According to r²SCAN+rVV10, InCrSe3 (space group Cmc2_1, no. 36) has a NN In–Se separation of 2.53 Å and a NN Cr–Se separation of 2.55 Å.

According to r²SCAN, Sr2TmSbO6 (space group P2_1/c, no. 14) has a NN Sb–O separation of 1.99 Å, a NN Tm–O separation of 2.19 Å and a NN Sr–O separation of 2.54 Å.

According to r²SCAN+rVV10, Ba2SbTeSe5 (space group Cmc2_1, no. 36) has a NN Sb–Se separation of 2.55 Å, a NN Te–Se separation of 2.56 Å and a NN Ba–Se separation of 3.30 Å.

According to r²SCAN, Hf2Cu2Sn (space group P4/mbm, no. 127) has a dNN(Cu–Cu) of 2.38 Å, a NN Cu–Sn separation of 2.62 Å and a NN Hf–Cu separation of 2.79 Å.

According to r²SCAN, Ca2PtH4 (space group Pmmn, no. 59) has a NN Pt–H separation of 1.65 Å and a NN Ca–H separation of 2.45 Å.

At the r²SCAN level, TiRuSi (space group Ima2) shows a NN Ru–Si separation of 2.40 Å and a NN Ti–Si separation of 2.61 Å.

At the r²SCAN level, YRhGa6 (space group P4/mmm, no. 123) shows a dNN(Ga–Ga) of 2.39 Å, a NN Rh–Ga separation of 2.52 Å and a NN Y–Ga separation of 3.19 Å.

At the r²SCAN level, CaAs2 (space group Cmcm, no. 63) shows a dNN(As–As) of 2.52 Å and a NN Ca–As separation of 3.03 Å.

At the r²SCAN level, Cu2ZrSe2S (space group C2/m) shows a NN Cu–S separation of 2.28 Å, a NN Cu–Se separation of 2.38 Å and a NN Zr–S separation of 2.43 Å.

According to r²SCAN, TiPt6Ga (space group P4/mmm, no. 123) has a dNN(Pt–Pt) of 2.74 Å, a NN Ti–Pt separation of 2.74 Å and a NN Pt–Ga separation of 2.77 Å.

According to r²SCAN+U, NiTiTaO6 (space group P4_2nm, no. 102) has a NN Ni–O separation of 1.92 Å, a NN Ti–O separation of 1.92 Å and a NN Ta–O separation of 1.94 Å.

At the r²SCAN level, Zr2Co12As7 (space group P-6) shows a NN Co–As separation of 2.23 Å and a NN Zr–As separation of 2.86 Å.

At the r²SCAN level, Y2HfO5 (space group Cmcm, no. 63) shows a NN Hf–O separation of 2.02 Å and a NN Y–O separation of 2.18 Å.

At the r²SCAN level, TiNi2Zn (space group Fm-3m) shows a NN Ni–Zn separation of 2.52 Å and a NN Ti–Ni separation of 2.52 Å.

At the r²SCAN level, Y2CoNiSn4 (space group Pm, no. 6) shows a NN Ni–Sn separation of 2.45 Å, a NN Co–Sn separation of 2.47 Å and a NN Y–Sn separation of 3.15 Å.

At the r²SCAN+rVV10 level, Ca2GaBi2 (space group Cmc2_1, no. 36) shows a NN Ga–Bi separation of 2.86 Å, a NN Ca–Bi separation of 3.19 Å and a NN Ca–Ga separation of 3.23 Å.

According to r²SCAN, HfGe (space group P6_3/mmc, no. 194) has a NN Hf–Ge separation of 2.71 Å.

At the r²SCAN level, Zr5Ga3O (space group P6_3/mcm, no. 193) shows a NN Zr–O separation of 2.36 Å and a NN Zr–Ga separation of 2.80 Å.

At the r²SCAN+rVV10 level, C5H4ClNO2 (space group P2_1/c, no. 14) shows a NN H–O separation of 1.00 Å, a NN C–H separation of 1.08 Å, a NN C–N separation of 1.29 Å, a NN C–O separation of 1.35 Å, a dNN(C–C) of 1.36 Å and a NN C–Cl separation of 1.69 Å.

At the r²SCAN level, PdTiO4 (space group Cmmm) shows a NN Ti–O separation of 1.95 Å and a NN Pd–O separation of 1.98 Å.

At the r²SCAN level, ZnSc6S5 (space group C2/m, no. 12) shows a NN Sc–S separation of 2.61 Å and a NN Zn–Sc separation of 2.62 Å.

At the r²SCAN level, Ba3Ca2Mg7 (space group R-3m, no. 166) shows a dNN(Mg–Mg) of 3.22 Å, a NN Ca–Mg separation of 3.38 Å, a NN Ba–Mg separation of 3.77 Å and a NN Ba–Ca separation of 3.90 Å.

According to r²SCAN, LaCo2GaN (space group Cmcm) has a NN Co–N separation of 1.81 Å, a NN Co–Ga separation of 2.46 Å and a NN La–N separation of 2.68 Å.

At the r²SCAN level, TlYSi2O6 (space group C2/c) shows a NN Si–O separation of 1.60 Å, a NN Y–O separation of 2.21 Å and a NN Tl–O separation of 2.79 Å.

According to r²SCAN, TaW (space group C2/m) has a dNN(W–W) of 2.75 Å and a NN Ta–W separation of 2.76 Å.

According to r²SCAN, Zr4NbPd3 (space group P4/mmm) has a NN Zr–Pd separation of 2.87 Å and a NN Zr–Nb separation of 2.94 Å.

According to r²SCAN+rVV10, pyrite-type CdSe2 (space group Pa-3, no. 205) has a dNN(Se–Se) of 2.37 Å and a NN Cd–Se separation of 2.81 Å.

At the r²SCAN+rVV10 level, K5AmTaP4 (space group Cc, no. 9) shows a NN Ta–P separation of 2.39 Å, a NN Am–P separation of 2.99 Å and a NN K–P separation of 3.14 Å.

According to r²SCAN, CoGaAlS4 (space group P4122) has a NN Ga–S separation of 2.30 Å, a NN Al–S separation of 2.39 Å and a NN Co–S separation of 2.43 Å.

According to r²SCAN, Eu5V3O7S6 (space group Pmmn, no. 59) has a NN V–O separation of 1.79 Å, a NN Eu–O separation of 2.27 Å and a NN V–S separation of 2.39 Å.

At the r²SCAN level, NdDy3S6 (space group P21/m) shows a NN Dy–S separation of 2.66 Å and a NN Nd–S separation of 2.90 Å.

At the r²SCAN level, EuFe4Al8 (space group I4/mmm, no. 139) shows a dNN(Fe–Fe) of 2.51 Å, a NN Fe–Al separation of 2.54 Å and a NN Eu–Al separation of 3.01 Å.